DFT-r2SCAN predicts that A-site-ordered perovskite CaCu3V4O12 has a crystal density of 5.43 g cm⁻³, a formation energy with respect to competing phases of 28 meV per atom, an energy of cohesion of 5.53 eV/atom and a DOS at EF of 0.30 per eV per atom.